amorphous cobalt-tantalum-boron (72 at.% Co, 5 at.% Ta and 23 at.% B); r2SCAN (remark: a learned potential made the glass; this method failed its lab check); vibrational thermal conductivity at 300 K: 0.80 W/mK